DFT results

We ran PBEsol+SOC on Ti4NiAg (P4/mmm) and found that its electronic density of states near the Fermi level (within about 0.2 eV) is 0.716 states/eV per atom.
We ran HSE06 on V_Ba^× (8-fold site) in Ba6Ni5O15 (R32) (26-atom supercell, elemental reference states) (remark: doubtful: it includes the strain energy of another functional's geometry) and found that its ΔEf is 8.53 eV.
When the (10-10) surface of TmMn2 (P63/mmc) (ending in Tm2Mn over Mn) is calculated with r2SCAN, the shift of the outer Mn atoms toward the vacuum, relative to the slab midplane is -0.05 Å and the shift of the outer Tm atoms toward the vacuum, relative to the slab midplane is -0.02 Å.
We ran r2SCAN+rVV10 on Pm-3m TmTl(100) grown on C2/m Ga2O3(100) and found that its shortest nearest-neighbor distance across the interface is 2.01 Å and its interface dipole is -0.51 eV.
We ran r2SCAN on sillenite Bi12BO20 and found that its ρ is 9.31 g cm⁻³, its energy above the convex hull of competing phases is 42 meV atom⁻¹, its cohesive energy Ec is 4.08 eV atom⁻¹ and its density of states at the Fermi energy is 0.30 per eV per atom.
When interstitial Ge in CdGeN2 (Pna21) is calculated with r2SCAN with HSE06 band edges (remark: further charges may be stable), the transition level ε(+1/+2) measured from the VBM is 2.19 eV and the transition level ε(+1/+2) measured down from the CBM is 0.08 eV.
We ran r2SCAN on Ca2Ni2Cu (Immm) and found that its ratio of the second-largest to the largest principal plasma energy is 0.91, its solar-weighted absorptance of a planar surface is 44 %, its visible light transmittance of a film 10 nm thick is 31 %, its plasmonic figure of merit −ε′/ε″ at 633 nm is 0.10, its reflectivity R(λ = 633 nm) is 51 % and its 633 nm reflectivity contrast between light polarizations is 19 points.
We ran revPBE+D3 on NbCo3 (P63mc) and found that its E_f is -0.12 eV atom⁻¹. Experiment gives NbCo3 (phase not stated) a formation enthalpy of -14.1 kcal/mol (298 K).
When the (10-11) facet of Pt3Zn2 (R-3m) (film 7.3 angstroms in thickness) is calculated with LDA, the electronic density of states near the Fermi level (within about 0.2 eV) is 0.576 states/eV per atom.
When NaBaB9O15 (R3c) is calculated with r2SCAN, the theoretical Eg (nonpolar reference) is 5.99 eV.
We ran r2SCAN+rVV10 on Na5TlSe4 (P21/m) and found that its energy above hull (E_hull) is 0.0 meV atom⁻¹, its cohesive energy Ec is 2.93 eV atom⁻¹, its ρ is 4.06 g cm⁻³ and its formation enthalpy with spin-orbit coupling is -1.051 eV atom⁻¹.
We ran r2SCAN on Cu_Al in nickel(II) aluminate (NiAl2O4) (I41/amd) (1 of 8 replaced) and found that its electronic density of states near the Fermi level (within about 0.4 eV) is 0.202 states/eV per atom, its spin polarization near the Fermi level is -39.32 %, its total spin magnetic moment of the cell is 8.372 Bohr magnetons and its largest local magnetic moment (spin contribution) is 1.746 Bohr magnetons.
We ran r2SCAN on Ca2PbPtO6 (P21/c) and found that its theoretical band-gap energy is 1.03 eV.
When Mg2Si2P3Sb (C2) is calculated with PBEsol+D3, the theoretical minimum direct band gap is 0.911 eV.
When Al on Zn's site in CsTmZnTe3 (Cmcm) is calculated with HSE06 (remark: further charges may be stable; 4f levels left out), the transition level ε(-1/+1) measured from the VBM is 2.00 eV and the transition level ε(-1/+1) measured down from the CBM is 0.09 eV.
We ran r2SCAN on agmantinite (Ag2MnSnS4) (300 K) and found that its percentage ratio of third-order to harmonic forces under classical thermal sampling is 23, its 4ph percentage of the scattering rate of heat-carrying modes is 28 and its coherences' conductivity κC as a percentage of total lattice thermal conductivity is 12.
When Ir3Fe (P63/mmc) is calculated with PBEsol (remark: not the ground state), the ρ is 19.62 g cm⁻³, the mean nearest-neighbour distance is 2.621 Å, the cell length a is 5.385 Å, the lattice parameter c is 4.263 Å and the average distance from the Ir site to its 12 nearest neighbors is 2.668 Å. When Ir3Fe (chengdeite, Pm-3m) is measured, the density is 19.3 g/cm³ (X-ray density).
We ran HSE06+BSE on AlAsO4 (C2221) (-3% biaxial strain in the (001) plane, other dimensions held) and found that its Eb^exc of the direct-exciton ground state is 1.685 eV and its refractive index at λ = 589 nm from the Bethe–Salpeter equation is 1.646. Experiment gives unstrained AlAsO4 (trigonal, P3121) a refractive index of 1.596 (at 589.6 nm).
When CrRh5Pt6 (Immm) is calculated with r2SCAN, the E_f is -0.11 eV atom⁻¹.
We ran r2SCAN+rVV10 on AmBr2F (Cm) and found that its F-site Vzz is -6.76 ×10²¹ V/m² and its EFG asymmetry (F) is 0.19.
When I4/mmm Ba3In2O6(001)/P4/nmm BaHBr(001) is calculated with r2SCAN+rVV10 with HSE06 band edges, the barrier height for holes going from the film to the substrate is 1.24 eV and the barrier height for electrons going from the substrate to the film is -0.73 eV.
When Ga_Zn in CuZnGaSe3 (Cm) (in the growth environment that most promotes this defect) is calculated with r2SCAN with HSE06 band edges, the defect formation energy with EF halfway between the VBM and CBM is 0.28 eV.
When ScRh2Si (I4/mmm) is calculated with r2SCAN, the Sc-site Vzz is -0.29 ×10²¹ V/m², the EFG asymmetry (Sc) is 0.00, the magnitude of CQ(Sc) is 1.54 MHz, the position of the highest-frequency peak in the scandium NQR spectrum is 0.330 MHz, the Rh-site Vzz is 1.75 ×10²¹ V/m² and the EFG asymmetry (Rh) is 0.00.
We ran HSEsol+SOC on the (11-20) surface of Ta3TiC2Sn2 (P3m1) (4.8 Å film) and found that its electronic density of states near the Fermi level (within about 0.2 eV) is 0.244 states/eV per atom.
We ran r2SCAN on ZrSe (P63/mmc) and found that its unscreened intraband plasma energy is 3.34 eV, its lowest plasmon excitation energy is 19.84 eV, its solar absorptance at zero transmittance is 46 %, its fraction of daylight transmitted by a 10-nm-thick film is 28 %, its width of the hyperbolic frequency range is 0.00 eV and its interband ε2 averaged over 800–2500 nm is 34.
When GeAsTe2 (Pmmm) is calculated with r2SCAN+rVV10 (remark: metallic, and in good metals electrons carry most of the heat), the K/G is 2.31, the longitudinal sound velocity is 3.84 km s⁻¹, the transverse acoustic velocity is 2.01 km s⁻¹, the vm is 2.25 km s⁻¹, the Debye temperature θD is 227 K and the κph,min is 0.50 W/(m K).
When P-3m1 MgO2H2(0001) grown on C2/m Ga4GeO8(20-1) is calculated with r2SCAN+rVV10, the work of interfacial separation is 0.237 J/m², the shortest nearest-neighbor distance across the interface is 2.10 Å and the interface dipole is -1.39 eV.
We ran r2SCAN on RbZnSn3 (Cmcm) and found that its electrical resistivity due to phonon scattering at 300 K in the direction of highest conductivity, calculated with r²SCAN is 13.48 μΩ·cm, its ρ_max/ρ_min over crystal directions in r2SCAN is 12.75, its phonon-limited resistivity at 77 K from the Ziman formula (r2SCAN) is 4.41 μΩ·cm, its phonon-limited (1/ρ)(dρ/dT) at T = 300 K from r2SCAN is 0.343 % per K, its Drude mean free time of electrons at 300 K from the r2SCAN functional is 9.0 fs and its plasma energy ħω_p (r2SCAN) is 5.14 eV.
When Ag3ScGeO5 (P-1) is calculated with r2SCAN, the E_f is -1.58 eV atom⁻¹.
We ran rVV10+SOC on LaRuIrAsP (C2221) and found that its volume per atom is 19.3 Å3/atom.
We ran PBEsol on ScSF (P4/nmm) and found that its volume per atom is 13.4 Å3/atom.
When CsBiVI6 (P312) is calculated with r2SCAN+U+rVV10, the barycentre of the filled part of the V 3d band referenced to the valence band edge Ev is -0.78 eV, the number of electrons in occupied 5p states per I atom is 5.4 and the barycentre of the filled part of the I 5p band referenced to the valence band edge Ev is -2.01 eV.